compound  space group  method  remark  result
PrLaNi5Ga  Cmcm  GGA-PBE  -  conventional cell volume (32 atoms) 552.6 Å³
La$_{3}$TiSb$_{5}$  P6$_{3}$/mcm  r2SCAN+rVV10  -  cell volume V (Z = 2) 498.8 Å³
InGa$_{2}$TeSe$_{2}$  P3m1  HSE06+D3  -  unit cell volume 343.4 Å³; number of formula units Z 2; volume per atom 28.62 Å³
Ni$_{6}$PbSb  P4/mmm  MACE-MPA-0 (machine-learned potential)  -  unit cell volume 106.5 Å³; number of atoms in the cell 8
La$_{2}$InGaO$_{6}$  R$\bar{3}$  r2SCAN-L  doubtful: the cell isn't fully relaxed  volume of the conventional unit cell (hexagonal axes) 389.9 Å³; number of atoms in the cell 30
VAu$_{4}$  C2/m  r²SCAN  -  unit-cell volume (10 atoms) 170.1 Å³
SiSn  P6$_{3}$/mmc  LDA  -  unit cell volume 87.05 Å³; number of formula units Z 2
niobium oxide dichloride  Fddd  r2SCAN+rVV10  -  unit cell volume 2797 Å³; number of atoms in the cell 128
Cu$_{2}$ZnRuO$_{4}$  C2/c  r²SCAN  -  cell volume 367.0 Å³; number of formula units Z 4
Co$_{2}$AlSi  P4/mmm  r²SCAN  -  cell volume 43.39 Å³; number of formula units Z 1
NaBa2NpO6  Fm-3m  r²SCAN  -  cell volume V 626.0 Å³; number of formula units Z 4; volume per atom 15.65 Å³
alpha-tin  -  HSE06  -  cell volume 281.1 Å³; number of atoms in the cell 8
PdAg$_{2}$Zn$_{3}$  P4/mmm  r²SCAN  -  cell volume V (Z = 1) 90.06 Å³; volume per atom 15.01 Å³
Cd$_{3}$Zn$_{3}$S$_{2}$Te$_{4}$  Pm  PET-MAD-S 1.6 (machine-learned potential)  -  volume of the conventional unit cell 340.8 Å³; number of atoms in the cell 12
In$_{3}$S  Imm2  LDA  doubtful: it relaxed to a cell whose proportions differ from the given one's by over 8%  unit cell volume (Z = 2) 195.2 Å³
SrCaHf$_{2}$O$_{6}$  Pmc2$_{1}$  r²SCAN  -  volume of the conventional unit cell (20 atoms) 263.8 Å³